Simulation summary

Calculations on Bi2K2NaTl (space group Ibam) with r2SCAN+rVV10 yield a volume of the unit cell (24 atoms) of 866.6 Å³ and a volume per atom of 36.11 Å³.